Calculated properties

| crystal | symmetry | case | functional | remark | result |
|---|---|---|---|---|---|
| Mn2InB2 | Cmmm | (100) surface, 7.2 Å film | DFT-PBEsol | doubtful | density of states within about 0.2 eV of the Fermi energy 1.268 states/eV per atom |
| barium technetium silicide (BaTc4Si2) | Cmmm | (010) face | DFT-PBE | - | surface energy γ 0.8 J/m2 |
| barium indium phosphide (BaIn2P2) | Imm2 | temperature: 300 | Boltzmann equation in PET-MAD, on a structure that the potential relaxed and DFT didn't | - | MLIP-BTE fraction of phonon thermal conductivity arising from intermode tunneling at room temperature 1 %; MLIP-BTE ratio of four-phonon to total scattering for heat-conducting modes at room temperature 7 %; mean free path above which phonons carry half of the heat at room temperature (Boltzmann transport, machine-learned potential) 78.3 nm |
| Tl5BiO4 | C2/m | - | optB86b-vdW | - | D_calc 10.15 g cm⁻³; E_hull (compound itself excluded from the hull) 79 meV/atom; density of states at the Fermi level 0.07 per eV per atom |